Computed values

At the GGA-PBE level, EuGd₂S₄ (I4̄2d) shows a cell volume V (28 atoms) of 615.7 Å³ and a volume per atom of 21.99 Å³. At the r2SCAN meta-GGA level, Ca₂Zn₇Ga (Amm2) shows a unit cell volume of 371.4 Å³ and a number of formula units Z of 2. According to HSE06 hybrid DFT, Hf₃Ag₂ (I4/mmm) has a unit-cell volume (10 atoms) of 202.8 Å³. According to HSEsol, Mg₃Pt₂ZnGa₃ (P6̄2m) has a cell volume of 143.5 Å³, a number of atoms in the cell of 9 and a volume per atom of 15.94 Å³. At the r2SCAN meta-GGA level, TiMoAl (P63/mmc) shows a volume of the conventional unit cell of 93.37 Å³ and a number of atoms in the cell of 6. At the HSE06+D3 level, AgZn₂AlSe₄ (I4̄) shows a volume of the unit cell (Z = 2) of 366.6 Å³ and a volume per atom of 22.91 Å³. According to SevenNet-0 (machine-learned potential), SrMgAl3 (I-4m2) has a conventional cell volume (10 atoms) of 237.7 Å³. At the PET-OMAD-S (machine-learned potential) level, KAlS2 (P-4m2) shows a unit cell volume (Z = 1) of 102.5 Å³ and a volume per atom of 25.63 Å³. At the r2SCAN meta-GGA level, Co3Ir (P63/mmc) shows a volume of the conventional unit cell (Z = 2) of 94.24 Å³. According to HSE06 hybrid DFT, Cu₂GaBSe₄ (I4̄) has a unit cell volume of 312.2 Å³ and a number of formula units Z of 2. According to HSE06 hybrid DFT, cadmium metaborate (CdB₂O₄) (I4/m) has a volume of the conventional unit cell (14 atoms) of 148.3 Å³. According to r2SCAN meta-GGA, In₅Sb (P6̄2m) has a unit cell volume of 161.2 Å³, a number of atoms in the cell of 6 and a volume per atom of 26.86 Å³.